Simulation summary

With r2SCAN+rVV10 with HSE06 band edges, we obtain for strontium metaniobate (010) with a Cu<sub>2</sub>SiSe<sub>3</sub> (010) overlayer a VBO (Cu<sub>2</sub>SiSe<sub>3</sub> − SrNb<sub>2</sub>O<sub>6</sub>) of 3.09 eV and a CBO (Cu<sub>2</sub>SiSe<sub>3</sub> − SrNb<sub>2</sub>O<sub>6</sub>) of -0.00870 eV.

Calculations on tin dioxide (100) with a gallium phosphate (0001) overlayer, fit 2 with r2SCAN+rVV10 with HSE06 band edges yield a VBO (GaPO<sub>4</sub> − SnO<sub>2</sub>) of -0.296 eV and a CBO (GaPO<sub>4</sub> − SnO<sub>2</sub>) of 3.56 eV.

With r2SCAN+rVV10 with HSE06 band edges, we obtain for RbTbS<sub>2</sub> (10-11) with an AgCu<sub>2</sub>PS<sub>4</sub> (110) overlayer (remark: 4f levels left out) a VBO (AgCu<sub>2</sub>PS<sub>4</sub> − RbTbS<sub>2</sub>) of 0.255 eV and a CBO (AgCu<sub>2</sub>PS<sub>4</sub> − RbTbS<sub>2</sub>) of -0.377 eV.

Calculations on P-4m2 InGaAs2(100) [zincblende (110)] on Fddd Sc2S3(001) with r2SCAN+rVV10 with HSE06 band edges yield a VBO (InGaAs<sub>2</sub> − Sc<sub>2</sub>S<sub>3</sub>) of 1.22 eV and a CBO (InGaAs<sub>2</sub> − Sc<sub>2</sub>S<sub>3</sub>) of -0.15 eV.

With r2SCAN+rVV10 with HSE06 band edges, we obtain for rubidium hexachloroplatinate (110) with a monoclinic hafnium oxide (10-1) overlayer a VBO (HfO<sub>2</sub> − Rb<sub>2</sub>PtCl<sub>6</sub>) of 1.34 eV and a CBO (HfO<sub>2</sub> − Rb<sub>2</sub>PtCl<sub>6</sub>) of 3.99 eV.

With r2SCAN+rVV10 with HSE06 band edges, we obtain for lead selenide (100) with a silicon (100) overlayer a VBO (Si − PbSe) of -0.291 eV.

Calculations on tetragonal zirconia (101) with a hexagonal boron nitride (0001) overlayer with r2SCAN+rVV10 with HSE06 band edges yield a VBO (BN − ZrO<sub>2</sub>) of 2.16 eV and a CBO (BN − ZrO<sub>2</sub>) of 1.99 eV.

With r2SCAN+rVV10 with HSE06 band edges, we obtain for copper aluminum ditelluride (001) with an aluminum antimonide (100) overlayer, fit 4 (remark: not checked against measurements) a VBO (AlSb − CuAlTe<sub>2</sub>) of -0.05 eV and a CBO (AlSb − CuAlTe<sub>2</sub>) of -0.61 eV.

With r2SCAN+rVV10 with HSE06 band edges, we obtain for silver gallium selenide (101) with a lithium telluride (110) overlayer a VBO (Li<sub>2</sub>Te − AgGaSe<sub>2</sub>) of -0.00709 eV and a CBO (Li<sub>2</sub>Te − AgGaSe<sub>2</sub>) of 1.52 eV.

With r2SCAN+rVV10 with HSE06 band edges, we obtain for MgAs<sub>4</sub> (100) with an yttrium scandate (100) overlayer a VBO (YScO<sub>3</sub> − MgAs<sub>4</sub>) of -2.35 eV and a CBO (YScO<sub>3</sub> − MgAs<sub>4</sub>) of 2.55 eV.

Calculations on tungsten diselenide (0001) with a Si<sub>3</sub>Ge (110) [diamond structure (100)] overlayer with r2SCAN+rVV10 with HSE06 band edges yield a VBO (Si<sub>3</sub>Ge − WSe<sub>2</sub>) of 0.59 eV and a CBO (Si<sub>3</sub>Ge − WSe<sub>2</sub>) of 0.00 eV.

With r2SCAN+rVV10 with HSE06 band edges, we obtain for tungsten disulfide (0001) with a cobalt(II) fluoride (101) overlayer a VBO (CoF<sub>2</sub> − WS<sub>2</sub>) of -1.72 eV and a CBO (CoF<sub>2</sub> − WS<sub>2</sub>) of 1.74 eV.

Calculations on Fm-3m NaI(100) on I-42m Cu2CdSnTe4(001) with r2SCAN+rVV10 with HSE06 band edges yield a VBO (NaI − Cu<sub>2</sub>CdSnTe<sub>4</sub>) of -1.86 eV and a CBO (NaI − Cu<sub>2</sub>CdSnTe<sub>4</sub>) of 2.10 eV.

With r2SCAN+rVV10 with HSE06 band edges, we obtain for magnesium telluride (10-10) with a lutetium tantalate (010) overlayer a VBO (LuTaO<sub>4</sub> − MgTe) of -3.37 eV and a CBO (LuTaO<sub>4</sub> − MgTe) of -0.774 eV.

Calculations on PbTi<sub>3</sub>O<sub>7</sub> (100) with a cubic lanthanum aluminate (110) overlayer with r2SCAN+rVV10 with HSE06 band edges yield a VBO (LaAlO<sub>3</sub> − PbTi<sub>3</sub>O<sub>7</sub>) of -0.15 eV and a CBO (LaAlO<sub>3</sub> − PbTi<sub>3</sub>O<sub>7</sub>) of 1.43 eV.

Calculations on Pmc21 AlInN2(010) [wurtzite (10-10)] on Fm-3m SrSe(100) with r2SCAN+rVV10 with HSE06 band edges yield a VBO (AlInN<sub>2</sub> − SrSe) of 0.282 eV and a CBO (AlInN<sub>2</sub> − SrSe) of -0.143 eV.